Within rev-vdW-DF2, FeTaTe3 in P21/m is found to have a unit cell volume of 251.0 Å³ and a number of atoms in the cell of 10.

silver iodide (AgI) in Fm-3m was studied in PBE+rVV10L, where its cell volume V equals 225.5 Å³, its number of formula units Z equals 4 and its volume per atom equals 28.19 Å³.

Within PBEsol, intermetallic V2MoZn in P4/nmm is found to have a volume of the conventional unit cell (Z = 2) of 111.0 Å³ and a volume per atom of 13.88 Å³.

wurtzite CdO in P63mc was studied in HSE06, where its unit cell volume equals 66.03 Å³ and its number of formula units Z equals 2.

Within PBEsol, normal spinel SnMg2O4 is found to have a volume of the unit cell of 631.7 Å³, a number of formula units Z of 8 and a volume per atom of 11.28 Å³.

intermetallic RbNa2Bi in Fm-3m was studied in SevenNet-0 (machine-learned potential), where its volume of the unit cell (Z = 4) equals 532.1 Å³ and its volume per atom equals 33.25 Å³.

Within HSE06, intermetallic Cs2SrZnBi2 in P-4m2 is found to have a cell volume V (6 atoms) of 256.9 Å³ and a volume per atom of 42.82 Å³.

Within r²SCAN, intermetallic Sc2Mg3Pb3 in P63/mcm is found to have a volume of the unit cell of 401.3 Å³ and a number of atoms in the cell of 16.

intermetallic LaAu4Pd in F-43m was studied in TM, where its unit-cell volume equals 467.9 Å³, its number of formula units Z equals 4 and its volume per atom equals 19.50 Å³.

Within r2SCAN+SOC, cesium lead bromide (CsPbBr3) in Cmcm is found to have a unit cell volume (20 atoms) of 775.2 Å³ and a volume per atom of 38.76 Å³.

intermetallic PrPt in Pnma was studied in r²SCAN, where its unit cell volume (8 atoms) equals 196.3 Å³.

Within r2SCAN+SOC, magnesium mercury selenide (MgHgSe2) in Pmn21 is found to have a unit cell volume of 221.5 Å³ and a number of atoms in the cell of 8.

Within PET-OMat-S (machine-learned potential), zinc blende CuCl in F-43m is found to have a conventional cell volume of 157.8 Å³ and a number of atoms in the cell of 8.

ZnGe2O5 in P-1 was studied in rigid-ion Morse (force field), where its unit cell volume equals 169.1 Å³ and its number of formula units Z equals 2.

Within rSCAN, Ag3TeO4F in P-43m is found to have a unit cell volume of 140.4 Å³ and a number of atoms in the cell of 9.

Within PET-MAD-S 1.6 (machine-learned potential), tantalum niobium oxide (TaNbO5) in I4mm is found to have a unit-cell volume (14 atoms) of 262.6 Å³.

Within r²SCAN, AgCu3P4Se4 in Pm is found to have a conventional cell volume of 241.8 Å³ and a number of formula units Z of 1.

Within PBE, NbTaAsP in P3m1 is found to have a volume of the unit cell of 67.17 Å³ and a number of atoms in the cell of 4.

hafnium titanium molybdenum nitride (HfTiMoN3) in Pm was studied in PBE, where its volume of the unit cell (Z = 2) equals 127.4 Å³ and its volume per atom equals 10.62 Å³.

nickel palladium fluoride (NiPd2F6) in P21 was studied in r2SCAN+U, where its cell volume V equals 233.8 Å³ and its number of formula units Z equals 2.

lanthanum antimonide (LaSb2) in Cmce was studied in PBE+D3(BJ), where its volume of the conventional unit cell (Z = 8) equals 722.6 Å³.

intermetallic LaYInGa in P4mm was studied in PBEsol, where its volume of the conventional unit cell equals 102.2 Å³ and its number of formula units Z equals 1.

Within LAK, PbSi3CGe3 in Pmm2 is found to have a volume of the conventional unit cell (Z = 1) of 165.5 Å³.

Within EAM (force field), intermetallic Ti2CoCu in P4/mmm is found to have a volume of the conventional unit cell (Z = 1) of 57.72 Å³.